DFT results

Formula; Symmetry; Method; Remark; Result
vanadium phosphide VP2; C2/m, #12; r2SCAN + SOC; The undoped crystal's own electrons and holes change the coefficient by 10 μV/K or more up to 10²¹ per cm³ at 300 K, up to 10²¹ at 600 K and up to 10²¹ at 900 K, and the second set's often at heavier doping and lower temperature too. Those values, of which some even have their sign reversed, hang on the overlap, and on giving electrons and holes the same relaxation time. r2SCAN can close a real gap. HSE06 gives these bands no gap; "S (undoped, third-best conducting axis, 300 K) 76 μV/K; S (undoped, third-best conducting axis, 600 K) 75 μV/K; S (undoped, third-best conducting axis, 900 K) 70 μV/K"
SrGeSe2; Pmc21; HSE06 + SOC; -; "intrinsic Seebeck coefficient along the a axis at 900 K -78 μV/K; Seebeck coefficient along b at zero doping and T = 600 K -505 μV/K; Seebeck coefficient along b at zero doping and T = 900 K -345 μV/K; intrinsic Seebeck coefficient along the c axis at 600 K -360 μV/K; intrinsic Seebeck coefficient along the c axis at 900 K -286 μV/K"
RhPO4; Imma, #74; r2SCAN + SOC; The undoped crystal's own electrons and holes change the coefficient by 10 μV/K or more up to 10¹⁸ per cm³ at 900 K, and the second set's often at heavier doping and lower temperature too. Those values hang on the gap, and on giving electrons and holes the same relaxation time. r2SCAN usually makes a gap too narrow. HSE06 gives these bands a gap of 3.14 eV; "intrinsic Seebeck coefficient along the a axis at 900 K 169 μV/K; Seebeck coefficient along b at zero doping and T = 900 K -839 μV/K; intrinsic Seebeck coefficient along the c axis at 900 K 71 μV/K"
zirconium nickel bismuth antimonide Zr3Ni4Bi2Sb2; I-42m, #121; HSE06 + SOC; -; "intrinsic Seebeck coefficient along the a axis at 300 K 332 μV/K; intrinsic Seebeck coefficient along the a axis at 600 K 175 μV/K; intrinsic Seebeck coefficient along the a axis at 900 K 79 μV/K; intrinsic Seebeck coefficient along the c axis at 300 K -1088 μV/K; intrinsic Seebeck coefficient along the c axis at 600 K -659 μV/K; intrinsic Seebeck coefficient along the c axis at 900 K -455 μV/K"
Ga2MgSiAs4; I-42m, #121; HSE06 + SOC; -; Seebeck coefficient S of the undoped material at 900 K -496 μV/K
Ca3Ge2P4; P21/c, #14; HSE06 + SOC; -; Seebeck coefficient S of the undoped material at 900 K -181 μV/K
barium indium oxide Ba2In2O5; P4/mmm, #123; HSE06 + SOC; -; "intrinsic Seebeck coefficient along the a axis at 900 K -275 μV/K; intrinsic Seebeck coefficient along the c axis at 900 K -881 μV/K"
magnesium tin oxide MgSn2O3; Pnma, #62; HSE06 + SOC; -; "intrinsic Seebeck coefficient along the a axis at 900 K -67 μV/K; Seebeck coefficient along b at zero doping and T = 900 K -654 μV/K"
strontium zirconium nitride Sr4ZrN4; P-1, #2; HSE06 + SOC; -; Seebeck coefficient S of the undoped material at 900 K -834 μV/K
BaSi7P10; P1, #1; HSE06 + SOC; -; "thermoelectric power of the undoped crystal along its lowest-resistivity direction at 900 K -567 μV/K; undoped Seebeck coefficient along the second-best conducting direction at 900 K -613 μV/K; S (undoped, third-best conducting axis, 900 K) -609 μV/K"
HfRh3B; Pm-3m; r2SCAN + SOC; The undoped crystal's own electrons and holes change the coefficient by 10 μV/K or more up to 10²⁰ per cm³ at 300 K, up to 10²¹ at 600 K and up to 10²¹ at 900 K, and the second set's often at heavier doping and lower temperature too. Those values, of which some even have their sign reversed, hang on the gap, and on giving electrons and holes the same relaxation time. r2SCAN usually makes a gap too narrow. HSE06 gives these bands a gap of 0.11 eV; "Seebeck coefficient S of the undoped material at 300 K 0 μV/K; Seebeck coefficient S of the undoped material at 600 K -13 μV/K; Seebeck coefficient S of the undoped material at 900 K -20 μV/K"
Ga2CuAsS2; I-4m2, #119; HSE06 + SOC; -; "Seebeck coefficient S of the undoped material at 600 K -532 μV/K; Seebeck coefficient S of the undoped material at 900 K -345 μV/K"
lithium strontium phosphide Li4SrP2; R-3m, #166; r2SCAN + SOC; -; Seebeck coefficient S of the undoped material at 900 K -196 μV/K
3R-WS2; R3m; HSE06 + SOC; -; Seebeck coefficient S of the undoped material at 900 K -115 μV/K
strontium zinc silicide SrZnSi; P63/mmc, #194; r2SCAN + SOC; The undoped crystal's own electrons and holes change the coefficient by 10 μV/K or more up to 10²⁰ per cm³ at 300 K, up to 10²⁰ at 600 K and up to 10²¹ at 900 K, and the second set's often at heavier doping and lower temperature too. Those values, of which some even have their sign reversed, hang on the overlap, and on giving electrons and holes the same relaxation time. r2SCAN can close a real gap. HSE06 gives these bands no gap; "intrinsic Seebeck coefficient along the c axis at 600 K -84 μV/K; intrinsic Seebeck coefficient along the c axis at 900 K -110 μV/K"
intermetallic CaRhIn4; Pmma, #51; r2SCAN + SOC; The undoped crystal's own electrons and holes change the coefficient by 10 μV/K or more up to 10²¹ per cm³ at 300 K, up to 10²¹ at 600 K and up to 10²¹ at 900 K, and the second set's often at heavier doping and lower temperature too. Those values, of which some even have their sign reversed, hang on the overlap, and on giving electrons and holes the same relaxation time. HSE06 gives these bands no gap; "intrinsic Seebeck coefficient along the a axis at 300 K 0 μV/K; intrinsic Seebeck coefficient along the a axis at 600 K 3 μV/K; intrinsic Seebeck coefficient along the a axis at 900 K 6 μV/K; Seebeck coefficient along b at zero doping and T = 300 K 1 μV/K; Seebeck coefficient along b at zero doping and T = 600 K 1 μV/K; Seebeck coefficient along b at zero doping and T = 900 K 3 μV/K"